{"compound": "Ba2WO3F4", "space_group": "Cc", "system": "O on F's site, site 4a at 0.19 0.08 0.89", "method": "r²SCAN with HSE06 band edges", "number of unpaired electrons in the +2 charge state": 1, "number of unpaired electrons in the +1 charge state": 0.00, "number of unpaired electrons in the 0 charge state": 1, "number of unpaired electrons in the -1 charge state": 0.00}
{"compound": "double perovskite Ca2ScSbO6", "system": "point defect Si_Sb", "method": "r²SCAN with HSE06 band edges", "remark": "further charges may be stable", "number of unpaired electrons in the 0 charge state": 1, "number of unpaired electrons in the -1 charge state": 0.00}
{"compound": "YCo3O6", "space_group": "C2/m", "system": "point defect F_O, 8j, frac. coords. 0.23 0.33 0.69", "method": "r²SCAN with HSE06 band edges", "remark": "further charges may be stable", "number of unpaired electrons in the +1 charge state": 0.00, "number of unpaired electrons in the 0 charge state": 1, "number of unpaired electrons in the -1 charge state": 0.00}
{"compound": "β-V2O5", "space_group": "P2_1/m", "system": "point defect C_O, 2e (0.68, 0.25, 0.0)", "method": "r²SCAN+rVV10 with HSE06 band edges", "number of unpaired electrons in the +4 charge state": 0.00, "number of unpaired electrons in the +3 charge state": 1}
{"compound": "WMoSe4", "space_group": "P-6m2", "system": "point defect Mo_i", "method": "r²SCAN+rVV10 with HSE06 band edges", "remark": "further charges may be stable", "number of unpaired electrons in the +3 charge state": 3, "number of unpaired electrons in the +1 charge state": 1, "number of unpaired electrons in the 0 charge state": 0.00}
{"compound": "SrMoO4", "space_group": "P21/c", "system": "interstitial H", "method": "r²SCAN with HSE06 band edges", "number of unpaired electrons in the +1 charge state": 0.00, "number of unpaired electrons in the 0 charge state": 1, "number of unpaired electrons in the -1 charge state": 0.00}
{"compound": "wurtzite-derived ZnSiN2", "system": "point defect Li_Zn", "method": "r²SCAN with HSE06 band edges", "remark": "further charges may be stable", "number of unpaired electrons in the 0 charge state": 1, "number of unpaired electrons in the -1 charge state": 0.00}
{"compound": "Zn3BeTe4", "space_group": "P-43m", "system": "point defect Te_Zn", "method": "r²SCAN+rVV10 with HSE06 band edges", "number of unpaired electrons in the +2 charge state": 0.00, "number of unpaired electrons in the +1 charge state": 1, "number of unpaired electrons in the 0 charge state": 0.00, "number of unpaired electrons in the -1 charge state": 1, "number of unpaired electrons in the -2 charge state": 0.00}
{"compound": "BaAg2O2", "space_group": "I4_1/amd", "system": "point defect v_O", "method": "r²SCAN with HSE06 band edges", "number of unpaired electrons in the +2 charge state": 0.00, "number of unpaired electrons in the +1 charge state": 1, "number of unpaired electrons in the 0 charge state": 0.00, "number of unpaired electrons in the -2 charge state": 0.00}
{"compound": "Ba4Ga2O7", "space_group": "P21/c", "system": "La on Ba's site, site 4e at 0.25 0.21 0.96", "method": "r²SCAN with HSE06 band edges", "number of unpaired electrons in the +1 charge state": 0.00, "number of unpaired electrons in the 0 charge state": 1, "number of unpaired electrons in the -1 charge state": 0.00}
{"compound": "K2GeAs2", "space_group": "Ibam", "system": "K vacancy", "method": "r²SCAN+rVV10 with HSE06 band edges", "remark": "further charges may be stable", "number of unpaired electrons in the 0 charge state": 1, "number of unpaired electrons in the -1 charge state": 0.00}
{"compound": "HgBeSe2", "space_group": "Pna2_1", "system": "point defect Se_Hg", "method": "r²SCAN with HSE06 band edges", "number of unpaired electrons in the +2 charge state": 0.00, "number of unpaired electrons in the +1 charge state": 1, "number of unpaired electrons in the 0 charge state": 0.00, "number of unpaired electrons in the -2 charge state": 0.00}
{"compound": "ZnPtF6", "space_group": "R-3", "system": "point defect Li_Zn", "method": "r²SCAN with HSE06 band edges", "remark": "further charges may be stable", "number of unpaired electrons in the 0 charge state": 1, "number of unpaired electrons in the -1 charge state": 0.00}
{"compound": "Sr3Al2P4", "space_group": "C2/c", "system": "point defect Co_Al", "method": "r²SCAN with HSE06 band edges", "number of unpaired electrons in the -1 charge state": 3, "number of unpaired electrons in the -2 charge state": 2}
{"compound": "CaP", "space_group": "P-62m", "system": "point defect Ge_P, Wyckoff site 4h, x = 1/3, y = 2/3, z = 0.2", "method": "r²SCAN with HSE06 band edges", "number of unpaired electrons in the +1 charge state": 2, "number of unpaired electrons in the 0 charge state": 1, "number of unpaired electrons in the -1 charge state": 0.00}
{"compound": "Nb2Se9", "space_group": "P-1", "system": "point defect N_Se, crystallographic site 2i, (x, y, z) = (0.08, 0.84, 0.17)", "method": "r²SCAN+rVV10 with HSE06 band edges", "number of unpaired electrons in the +1 charge state": 0.00, "number of unpaired electrons in the 0 charge state": 1, "number of unpaired electrons in the -1 charge state": 0.00}
{"compound": "ilmenite-type LiNbO3", "system": "point defect Nb_Li", "method": "r²SCAN with HSE06 band edges", "remark": "further charges may be stable", "number of unpaired electrons in the -4 charge state": 0.00}
{"compound": "ZnSiAsP", "space_group": "I2_12_12_1", "system": "point defect Si_Zn", "method": "r²SCAN with HSE06 band edges", "number of unpaired electrons in the +2 charge state": 0.00, "number of unpaired electrons in the +1 charge state": 1, "number of unpaired electrons in the 0 charge state": 0.00}
{"compound": "strontianite (SrCO3)", "space_group": "Pnma", "system": "Na on Sr's site", "method": "r²SCAN with HSE06 band edges", "remark": "further charges may be stable", "number of unpaired electrons in the 0 charge state": 1, "number of unpaired electrons in the -1 charge state": 0.00}
{"compound": "Na4CdU3N8", "space_group": "R-3m", "system": "point defect U_Cd", "method": "r²SCAN with HSE06 band edges", "remark": "Its formation energy is below zero at every Fermi level, so either the crystal takes up this defect in bulk, or a competing phase that would limit it isn't listed", "number of unpaired electrons in the +4 charge state": 0.00, "number of unpaired electrons in the +3 charge state": 1, "number of unpaired electrons in the +2 charge state": 0.00, "number of unpaired electrons in the +1 charge state": 3, "number of unpaired electrons in the 0 charge state": 2}
{"compound": "Y4N2S3", "space_group": "Pnnm", "system": "N vacancy", "method": "r²SCAN with HSE06 band edges", "remark": "further charges may be stable", "number of unpaired electrons in the +3 charge state": 0.00, "number of unpaired electrons in the +2 charge state": 1, "number of unpaired electrons in the +1 charge state": 2}
{"compound": "SrMg3SiN4", "space_group": "I41/a", "system": "Si vacancy", "method": "r²SCAN with HSE06 band edges", "number of unpaired electrons in the +4 charge state": 0.00, "number of unpaired electrons in the +3 charge state": 1, "number of unpaired electrons in the +2 charge state": 0.00, "number of unpaired electrons in the +1 charge state": 1, "number of unpaired electrons in the 0 charge state": 0.00, "number of unpaired electrons in the -1 charge state": 3}
{"compound": "wurtz-stannite AgCd2GaS4", "system": "point defect Ag_Cd", "method": "r²SCAN with HSE06 band edges", "number of unpaired electrons in the 0 charge state": 1, "number of unpaired electrons in the -1 charge state": 0.00}
{"compound": "Ti3GeO8", "space_group": "C222", "system": "point defect Al_Ti, Wyckoff position 4k (0.25, 0.25, 0.75)", "method": "r²SCAN with HSE06 band edges", "number of unpaired electrons in the +2 charge state": 1, "number of unpaired electrons in the +1 charge state": 0.00, "number of unpaired electrons in the -1 charge state": 0.00}
{"compound": "Cd2SeS", "space_group": "P-4m2", "system": "point defect S_Cd", "method": "r²SCAN+rVV10 with HSE06 band edges", "number of unpaired electrons in the +2 charge state": 0.00, "number of unpaired electrons in the +1 charge state": 1, "number of unpaired electrons in the 0 charge state": 0.00, "number of unpaired electrons in the -1 charge state": 1, "number of unpaired electrons in the -2 charge state": 0.00}
{"compound": "BaMo4O8(PO4)2", "space_group": "I-42m", "system": "point defect Nb_Mo", "method": "r²SCAN with HSE06 band edges", "number of unpaired electrons in the +1 charge state": 0.00, "number of unpaired electrons in the 0 charge state": 1, "number of unpaired electrons in the -1 charge state": 0.00}
{"compound": "Y4Ga2O9", "space_group": "P21/c", "system": "Cr on Ga's site, site 4e at 0.45 0.17 0.12", "method": "r²SCAN with HSE06 band edges", "number of unpaired electrons in the -3 charge state": 4}
{"compound": "skutterudite IrAs3", "system": "point defect N_As", "method": "r²SCAN with HSE06 band edges", "remark": "further charges may be stable", "number of unpaired electrons in the -1 charge state": 1, "number of unpaired electrons in the -2 charge state": 0.00}
{"compound": "Sb2S3", "space_group": "P-1", "system": "point defect F_S, crystallographic site 2i, (x, y, z) = (0.06, 0.09, 0.38)", "method": "r²SCAN+rVV10 with HSE06 band edges", "number of unpaired electrons in the +1 charge state": 0.00, "number of unpaired electrons in the 0 charge state": 1, "number of unpaired electrons in the -1 charge state": 0.00}
{"compound": "kyanite (Al2SiO5)", "system": "point defect Al_i", "method": "r²SCAN with HSE06 band edges", "remark": "further charges may be stable", "number of unpaired electrons in the +3 charge state": 0.00, "number of unpaired electrons in the +2 charge state": 1, "number of unpaired electrons in the +1 charge state": 0.00}
{"compound": "SrCuSb", "space_group": "P6_3/mmc", "system": "point defect Cr_Cu", "method": "r²SCAN+rVV10 with HSE06 band edges", "number of unpaired electrons in the 0 charge state": 5}
{"compound": "tetragonal SrZrO3", "space_group": "I4/mcm", "system": "Fe on Zr's site", "method": "r²SCAN with HSE06 band edges", "remark": "further charges may be stable; The perfect crystal gains by a distortion that a defect or a carrier set off in another calculation, so it is probably unstable at 0 K, and these numbers are for the undistorted form", "number of unpaired electrons in the +2 charge state": 4, "number of unpaired electrons in the +1 charge state": 3, "number of unpaired electrons in the 0 charge state": 4, "number of unpaired electrons in the -1 charge state": 5, "number of unpaired electrons in the -2 charge state": 4}